formula  symmetry  case  functional  result  expt.
Pt(001) on KTaO3(110) (cubic perovskite structure)  -  -  r²SCAN+rVV10  equilibrium interface separation deq 1.89 Å  -
CuAuS3 (copper gold sulfide)  C2/c, no. 15  -  Meep, on r²SCAN  polarization extinction ratio (PER) of the wire grid at 365 nm 14.8 dB; transmission of the wire grid at 365 nm 72 %  -
InAm2SbO7  Imma, no. 74  -  r²SCAN  E_f -2.50 eV atom⁻¹  -
Sc6RuSe2 (scandium ruthenium selenide)  P-62m, no. 189  keeping the Sc6RuTe2 lattice  PBEsol  mean density of states in a window of roughly ±0.2 eV centred on EF 1.098 states/eV per atom  -
FePdTeO6  P42nm, no. 102  -  r²SCAN+U  magnetization M 0.44 μB/atom  -
intermetallic HfNiGa2  Cmcm, no. 63  -  r²SCAN  product of resistivity and electron mean free path along the least favourable axis 22.5 ×10⁻¹⁶ Ω m²  -
Heusler Co2TiAl  Fm-3m, no. 225  point defect V(Co)^{0}, μ_Co at the Co-rich limit  r²SCAN  E_form 1.51 eV  -
CdCl2-type nickelous iodide  -  -  r²SCAN+U+rVV10  n-type DOS effective mass 6.8 m0; Nc at room temperature 4.5e+20 per cm³; energy separation to the next conduction band of the same spin 0.16 eV; effective hole mass 1.5 m0; valence-band density-of-states effective mass 5.7 m0; effective density of states for holes at room temperature 3.4e+20 per cm³  -
SbInO3  Pnma  -  r²SCAN  εs 20.5  -
breyite (monocalcium silicate)  P-1, no. 2  point defect Li(Ca), Wyckoff site 2i, x = 0.41, y = 0.77, z = 0.35  r²SCAN with HSE06 band edges  unpaired electron count at charge +1 0.00; unpaired electron count at charge 0 1; unpaired electron count at charge -1 0.00  -
caesium uranyl chloride (Cs2UO2Cl4)  C2/m, no. 12  temperature: 300 K  r²SCAN+rVV10  κL along a in a single 100 nm grain 0.45 W/(m K)  -
omega-titanium  -  +1% uniaxial strain parallel to [0001]  HSE12s  calculated E_gap 0.00 eV  unstrained Ti (P63/mmc): band gap 0 eV (a metal, no gap)